Computed values

DFT-r2SCAN predicts that Zr2Pt2GePb (space group R3m) has a volume of the conventional unit cell (hexagonal axes) of 379.1 Å³ and a number of atoms in the cell of 18. DFT-PBE predicts that Co3In3Tl4 (space group Im-3m, cubic) has a volume of the conventional unit cell of 884.8 Å³, a number of atoms in the cell of 40 and a volume per atom of 22.12 Å³. DFT-r2SCAN gives O6OsSr2Y (space group P21/c, monoclinic) a unit cell volume (20 atoms) of 275.8 Å³ and a volume per atom of 13.79 Å³. DFT-r2SCAN predicts that ordered Ta1.5Nb0.5Au3 (space group Amm2, orthorhombic) has a volume of the conventional unit cell of 347.9 Å³ and a number of atoms in the cell of 20.